| formula | space group | method | remark | total energy with respect to the I-4-ordered phase [meV atom⁻¹] |
|---|---|---|---|---|
| Ag3InAl2Se6 | I212121 | HSEsol | doubtful: it includes the strain energy of another functional's geometry | 0.692 |